DFT results

Crystal  Symmetry  Theory  Result
H4FeNiO4  P2/m  LDA  volume of the conventional unit cell (Z = 1) 70.42 Å³
AgAu2Cu  Pmm2, No. 25  r²SCAN  volume of the conventional unit cell (4 atoms) 64.40 Å³
OI-HfO2  -  HSE06  volume of the conventional unit cell 265.3 Å³; number of formula units Z 8
BaS3  P-421m, No. 113  PBE  volume of the conventional unit cell (8 atoms) 205.5 Å³